Calculated properties

Within r2SCAN+U, Co2O(PO4) in I41/amd is found to have a vibrational contribution to the entropy at 50 K of 6.4 J/(mol K), a vibrational contribution to the entropy at 100 K of 30.4 J/(mol K), a vibrational contribution to the entropy at 200 K of 88.0 J/(mol K), a vibrational contribution to the entropy at 298 K of 138.4 J/(mol K), a vibrational contribution to the entropy at 600 K of 251.2 J/(mol K) and a vibrational contribution to the entropy at 1000 K of 345.6 J/(mol K).